First-principles data

With r²SCAN, we obtain for rhombohedral Y2Co15Ni2 (space group R-3m, #166) a Fermi-level DOS projected onto Y 4d orbitals (per eV per Y atom) of 0.43, a Fermi-level DOS projected onto Co 3d orbitals (per eV per Co atom) of 0.80 and a Fermi-level DOS projected onto Ni 3d orbitals (per eV per Ni atom) of 0.71.
With r²SCAN, we obtain for YIrInGa4 (space group P4/mmm) a G-modulus of 49.7 GPa, an elastic modulus (E) of 128 GPa, a Poisson's ratio ν of 0.28, a density ρ of 8.43 g cm⁻³, a B of 98.8 GPa and an A^U of 0.18.
Calculations on monoclinic PtTeCl2 (space group P2_1/m, #11) with r²SCAN+rVV10 yield a formation enthalpy of -0.63 eV per atom.
Calculations on monoclinic Pb2Sn2HgS5 (space group Cm, #8) (ε_biax = +0.5% in the (001) plane) with HSE yield a cell volume per atom of 26.2 Å^3/atom.
Calculations on C2/m TiO(001) on R-3c Al6Ge5(11-20) with r²SCAN+rVV10 with HSE06 band edges (remark: this method failed a lab check: a barrier's change between two metals on one substrate) yield an Ec − EF at the interface of 0.34 eV and an EF − Ev at the interface of 0.47 eV.
With HSE, we obtain for orthorhombic KGaCl4 (potassium tetrachlorogallate) (space group Pnma, #62) a computed direct gap Eg^dir of 6.03 eV and a computed Eg^SOC of 6.02 eV.
With r²SCAN, we obtain for Ir2MnGa (space group P4/mmm) a cell volume per atom of 13.9 Å^3/atom.
Calculations on rhombohedral TiBe3 (space group R-3m, #166) with r²SCAN yield a 3d orbital population per Ti atom (occupied states) of 2.7 and an EF-referenced center of mass of the occupied Ti 3d partial DOS of -1.45 eV.
With DD-RSH-CAM, we obtain for interstitial S in Cu6As4S9 (space group P1) (remark: further charges may be stable) a (0/2−) defect level above the top of the valence band of 0.95 eV and a (0/2−) defect level below the bottom of the conduction band of 0.33 eV.
Calculations on double perovskite NaNd2IrO6 with r²SCAN yield a θCW without 4f moments of 5.6 K.
Calculations on tetragonal Ti4MnCu3 (space group P4/mmm, #123) with r²SCAN yield a cell volume per atom of 14.0 Å^3/atom.
With r²SCAN, we obtain for tetragonal Ti2TaGe2 (space group P4/mbm, #127) an unscreened Drude plasma energy of 3.37 eV, a lowest of the three principal unscreened plasma energies of 3.13 eV, an energy of the lowest plasmon mode of 19.40 eV, a solar absorptance αs (opaque) of 46 %, a luminous transmittance of a 10 nm thick film of 25 % and a hyperbolic window width of 0.00 eV.
With r²SCAN+rVV10, we obtain for Mg2HfO4 (space group C2/m) (remark: doubtful: it includes the strain energy of another functional's geometry) a formation enthalpy of -3.36 eV per atom.
Calculations on trigonal Hf4TiSe8Te2 (space group P3m1, #156) with r²SCAN+rVV10 yield a density ρ of 7.103 g cm⁻³, a mean nearest-neighbor separation of 2.673 angstrom, a unit cell dimension a of 3.757 angstrom, a cell parameter along the c axis of 31.54 angstrom and a mean distance between the titanium site and the 6 closest atoms of 2.602 angstrom.
Calculations on F-43m AlAs(100) on P42/mnm TiO2(100) with r²SCAN+rVV10 yield a work of separation of 1.02 J/m², a shortest interatomic distance across the interface of 1.77 angstrom and an interface dipole of 0.0376 eV.
With r²SCAN with HSE06 band edges, we obtain for an aluminum atom occupying a hafnium lattice site in tetragonal HfTiO4 (hafnium titanate) (space group I4_1/a, #88) a number of singly occupied orbitals in the +1 charge state of 0.00, a number of singly occupied orbitals in the 0 charge state of 1 and a number of singly occupied orbitals in the -1 charge state of 0.00.